At the SevenNet-0 (machine-learned potential) level, Ti2CuAl in P3m1 shows a unit-cell volume (4 atoms) of 63.26 Å³.